According to Stillinger-Weber (force field), HgZn2SeTe2 [P2] (remark: doubtful: it relaxed to a cell whose proportions differ from the given one's by over 8%) has a volume of the unit cell of 158.3 Å³ and a number of formula units Z of 1.
At the r2SCAN+rVV10 level, NaHg2Br [Cmcm] shows a volume of the unit cell (Z = 4) of 430.7 Å³.
According to r2SCAN+rVV10, Ga11FeSe30 [P1, no. 1] has a unit-cell volume (42 atoms) of 1051 Å³ and a volume per atom of 25.02 Å³.
According to PET-OMat-S (machine-learned potential), CuO [P63mc] has a unit cell volume (Z = 2) of 46.14 Å³ and a volume per atom of 11.53 Å³.
At the DFT (PBEsol) level, Ag6LiKSe4 [Cm, no. 8] shows a unit cell volume of 538.7 Å³ and a number of atoms in the cell of 24.
According to r2SCAN+U, Fe(IO3)3 (iron(III) iodate) [P63, no. 173] has a cell volume (Z = 2) of 392.3 Å³.
At the r2SCAN+rVV10 level, GaNaCs2Br6 [Fm-3m, no. 225] shows a unit cell volume of 1270 Å³ and a number of formula units Z of 4.
At the DFT (PBE) level, Sn2CuCo [Pnnm, no. 58] shows a unit-cell volume (Z = 2) of 144.2 Å³ and a volume per atom of 18.02 Å³.
According to MEAM (force field), PdCo [Pm-3m, no. 221] has a unit-cell volume (2 atoms) of 26.49 Å³.
At the r2SCAN meta-GGA level, ReCl4 (rhenium tetrachloride) [Pm-3m, no. 221] shows a cell volume of 104.9 Å³, a number of formula units Z of 1 and a volume per atom of 20.98 Å³.
At the DFT (PBEsol) level, CuCo2IO6 [R3] shows a unit cell volume (hexagonal axes) of 314.6 Å³ and a number of atoms in the cell of 30.
According to r2SCAN meta-GGA, NaBiS2 (sodium bismuth sulfide) [C2/c, no. 15] has a volume of the unit cell of 388.2 Å³ and a number of formula units Z of 4.
According to r2SCAN meta-GGA, TlAgSiSe4 [I-4, no. 82] has a unit cell volume of 370.8 Å³, a number of atoms in the cell of 14 and a volume per atom of 26.49 Å³.
According to DFT (PBE), sulvanite Cu3VS4 [P-43m] has a cell volume (Z = 1) of 160.3 Å³ and a volume per atom of 20.04 Å³.
According to DFT (PBEsol), GaY3Si3 [Imm2, no. 44] has a conventional cell volume (14 atoms) of 285.2 Å³ and a volume per atom of 20.37 Å³.
At the HSE06 hybrid DFT level, Ga2Mn2Y [I4/mmm, no. 139] (remark: not the ground state) shows a unit cell volume (Z = 2) of 197.8 Å³.
According to r2SCAN+rVV10, BeZnGe2N4 [Pc, no. 7] has a unit cell volume (Z = 2) of 162.9 Å³.
According to r2SCAN+rVV10, SrLaCuTeS2 [Cmcm] has a unit cell volume (24 atoms) of 661.9 Å³.
According to r2SCAN meta-GGA, two-layer pseudowollastonite (calcium metasilicate) has a volume of the conventional unit cell (60 atoms) of 790.8 Å³ and a volume per atom of 13.18 Å³.
At the r2SCAN meta-GGA level, alpha-lithium aluminum oxide shows a volume of the conventional unit cell (hexagonal axes, 12 atoms) of 95.76 Å³.
According to rev-vdW-DF2, beta-PbO [Pbcm] has a unit cell volume (8 atoms) of 157.2 Å³.
According to PET-OMAD-S (machine-learned potential), AlIn3N4 [P3m1, no. 156] has a unit cell volume of 113.9 Å³ and a number of formula units Z of 1.
According to MACE-MPA-0 (machine-learned potential), In3AuBa [I4mm, no. 107] has a cell volume V (10 atoms) of 287.8 Å³.
At the r2SCAN meta-GGA level, Cu4Zr3Si2 [P-62m, no. 189] shows a unit cell volume of 138.4 Å³ and a number of atoms in the cell of 9.